DFT results

LiSbO3 (R3c, rhombohedral) was studied in DFT (r2SCAN), where its net spin moment equals 0.00 μB per atom.
Within DFT (r2SCAN), CuSc5Se8 (F-43m, cubic) (at 600 kelvin) is found to have a cubic force at classical thermal amplitudes (% of harmonic) of 30, a percentage contribution of four-phonon processes to the scattering of heat-carrying phonons of 14 and a percentage contribution of tunneling to thermal conductivity of 14.
BaCu2GeS3Se (P1, triclinic) (biaxially strained by -1% in the (100) plane) was studied in DFT (PBEsol), where its minimum optical phonon frequency ω_min at the Γ point (imaginary modes negative) equals 36.56 cm^-1.
The neutral point defect V_Cs in CsRb2SiF7 (P4/mbm, tetragonal) (at the Cs-rich extreme) was studied in DFT (r2SCAN), where its energy of formation with atoms fixed at their unrelaxed positions equals 6.25 eV.
Co5AlCu (I4mm, tetragonal) (biaxially strained by -0.8% in the (001) plane) was studied in PBEsol+DMFT, where its largest persistent d-electron local moment in the paramagnet equals 0.913 μB, its maximum equal-time d-shell moment equals 1.641 μB and its quasiparticle mass enhancement equals 2.234.
Within DFT (r2SCAN), Hf2ZrIr2In3 (Amm2, orthorhombic) is found to have a plasma frequency ω_p of 3.30 eV, a root-mean-square Fermi velocity of 5.05 ×10⁵ m/s, a resistivity–mean free path product (ρλ) of 24.5 ×10⁻¹⁶ Ω m², a min. plasma freq. of 2.12 eV, a largest principal value of ω_p of 4.84 eV and a ρ_0λ along the best axis of 12.1 ×10⁻¹⁶ Ω m².
Pb3Sn2Se4Te (R3m) (+2.25% shear strain between [0001] and [1-100]) was studied in DFT (r2SCAN), where its calculated band gap E_g equals 0.37 eV.
Within DFT (r2SCAN), BaY4In5 (P4/mmm, tetragonal) is found to have an Im ε_inter at ħω = 3 eV of 11 and an Im ε_inter at ħω = 5 eV of 5.6.
Within DFT (r2SCAN), ZnGa2SiAs4 (I-42m, tetragonal) is found to have a m_h (∥ ab) of 0.39 mₑ and an effective mass of holes in the c direction of 0.35 mₑ.
ordered Fe3Al0.5Ga0.5Si2 (I4/mmm, tetragonal) was studied in DFT (PBEsol), where its minimum optical phonon frequency ω_min at the Γ point (imaginary modes negative) equals 139.1 cm^-1.
Pd(O2)F2 (P-1, triclinic) was studied in r2SCAN+rVV10, where its ΔH_f equals -0.89 eV/atom.
The (210) surface of Fe2GeO5 (Pmc21) was studied in DFT (r2SCAN) (remark: perhaps lowered by a distortion), where its surface energy σ equals 1.06 J/m^2.